Computed values

compound, space group, theory, calculated onset above band gap [eV], onset of direct absorption at 10 per μm [eV], direct absorption at 589 nm [per μm], efficiency of an ideal solar cell 0.5 μm thick by direct absorption [%]
Zn2SnGeN4, Pmn21, r2SCAN shifted to the HSE06 gap, 0.07, 3.25, 1.5, 21.5
Tl2Pt3SnS6, P-3m1, r2SCAN shifted to the HSE06 gap, 0.34, 2.41, 0.76, 18.1